Simulation summary

[r2SCAN+U] beta-Co2As2O7 (space group C2/m): magnetic moment per formula unit = 0.00 μB
[r2SCAN+U+rVV10] cobalt tin fluoride CoSnF7 (space group Imma): magnetic moment per formula unit = 0.00 μB